With HSE, we obtain for CeThSe2 [I41/amd] a calculated bandgap of 0.00 eV.